DFT results

HSE06@PBE run on GeSiO4 (0 0 1) surface (space group P2_1/c), 4.7 Å film finished: calculated energy gap = 6.26 eV
r²SCAN run on Cr4Nb2C3 (space group Pnma) finished: mean atomic volume = 11.6 Å^3/atom
r²SCAN+rVV10 run on cubic HfO2(110) on tetragonal BiOF(001) finished: separation work = 0.846 J/m2, minimum interfacial distance = 2.19 Å, interfacial dipole = 0.545 eV
r²SCAN run on Cd4OF6 (space group P4_2/nmc) finished: m_e* = 0.38 m₀
r²SCAN run on Rh3IrPt4 (space group I4/mmm) finished: incompressibility = 288 GPa
r²SCAN run on AlN (aluminum nitride) (space group R3m), at 600 K finished: cubic-to-harmonic force ratio in percent at classical thermal displacements = 16, percent of heat-carrying phonon scattering due to four-phonon processes = 5, coherences' conductivity κ_C as a percentage of total lattice thermal conductivity = 1
r²SCAN run on Be2Pd3Sr (space group P6/mmm) finished: 4d orbital population per Pd atom (occupied states) = 9.3, mean energy of the filled palladium 4d states measured from the Fermi level = -3.46 eV
r²SCAN+U run on CrSr2O4Cl (space group Pbcm) finished: electron effective mass along the c axis = 2.8 m₀, conduction-band effective mass along b = 3.6 m₀
r²SCAN run on TaY3O7 (space group Cmcm) finished: B/G ratio = 1.78, v_l = 6.86 km/s, transverse sound velocity = 3.89 km/s, mean acoustic wave velocity = 4.32 km/s, Debye characteristic temperature = 545 K, κ_min = 1.5 W/(m·K)
r²SCAN+rVV10 run on RuOCl2 (space group Immm) finished: B/G ratio = 1.46, v_l = 4.94 km/s, transverse sound velocity = 2.96 km/s, mean acoustic wave velocity = 3.27 km/s, Debye characteristic temperature = 371 K, κ_min = 0.87 W/(m·K)
r²SCAN run on pyrochlore calcium pyrotantalate finished: shear modulus = 108 GPa, modulus of elasticity = 266 GPa, negative ratio of transverse to axial strain = 0.23, crystallographic density D_x = 6.48 g/cc, bulk modulus under hydrostatic loading = 164 GPa, Ranganathan–Ostoja-Starzewski anisotropy index = 0.06
r²SCAN run on Zr2Cr3Mn (space group C2/m), (110) surface, ending in Zr over Cr finished: WF = 3.95 eV
r²SCAN+rVV10 run on C3N3Cl3 (cyanuric chloride) (space group C2/c) finished: shear modulus = 7.1 GPa, modulus of elasticity = 18.1 GPa, negative ratio of transverse to axial strain = 0.28, crystallographic density D_x = 2.05 g/cc, bulk modulus under hydrostatic loading = 12.4 GPa, Ranganathan–Ostoja-Starzewski anisotropy index = 6.1
r²SCAN run on RhNbB3 (space group Cmcm) finished: shortest B–B distance = 1.81 Å, shortest Rh–B bond length = 2.19 Å, shortest Nb–B bond length = 2.44 Å
r²SCAN run on Au2CuLa2 (space group C2/m) finished: La 5d partial density of states at the Fermi level per eV per La atom = 1.18, La 4f partial density of states at the Fermi level per eV per La atom = 0.13, Cu 3d partial density of states at the Fermi level per eV per Cu atom = 0.065, Au 5d partial density of states at the Fermi level per eV per Au atom = 0.061
r²SCAN run on spinel nickel cobalt sulfide, neutral S monovacancy (V_S), S-rich finished: formation energy = 2.72 eV
r²SCAN run on AuRhTi6 (space group Pm-3) finished: electric field gradient V_zz at Ti = 4.64 ×10²¹ V/m², EFG asymmetry parameter η at the Ti site = 0.36, absolute value of eQV_zz/h at the titanium nucleus = 27.7 MHz, maximum titanium nuclear quadrupole resonance (NQR) frequency = 5.86 MHz, electric field gradient V_zz at Rh = 0.51 ×10²¹ V/m², EFG asymmetry parameter η at the Rh site = 0.53
HSE06 run on Al2PSb (space group R3m), +2.25% uniaxial strain along [0001] finished: mean atomic volume = 25.0 Å^3/atom
r²SCAN+rVV10 run on InOF (space group Pmmn) finished: exfoliation energy = 38.3 meV Å⁻², exfoliation energy per atom = 87 meV atom⁻¹, IE (monolayer) = 8.20 eV, monolayer electron affinity χ = 5.21 eV
r²SCAN run on SnHf3Cd4O12 (space group P-1) finished: E_f = -2.55 eV/atom
r²SCAN+rVV10 run on C5H12CuIN2S (space group P-1) finished: stiffness coefficient c45 = 0.7 GPa, stiffness coefficient c46 = 0.6 GPa, stiffness coefficient c56 = -1.3 GPa
r²SCAN run on In5Ga2As3Bi4 (space group R3m) finished: mean atomic volume = 32.3 Å^3/atom
r²SCAN run on Co2HfSi2 (space group I4/mmm) finished: E_f = -0.69 eV/atom
r²SCAN+rVV10 run on Tl2SrPo2 (space group R-3m) finished: E_hull = 20 meV atom⁻¹, cohesive energy E_c = 3.13 eV/atom, crystallographic density D_x = 8.04 g/cc, formation energy with SOC = -0.730 eV/atom